## CdGePAs (I2₁2₁2₁)
HSE06 results
cell volume V (16 atoms): 381.8 Å³
volume per atom: 23.86 Å³

## SnHf₃O₈ (P2)
r2SCAN+rVV10 results
volume of the conventional unit cell: 144.6 Å³
number of atoms in the cell: 12